[r2SCAN+rVV10] Mg3SnBr8 in R-3m: calculated band-gap energy = 3.03 eV
[HSE06] Rh₂IrTa₃ (101) in P4/mmm, #123, 8.3 Å thin film: calculated band-gap energy = 0.00 eV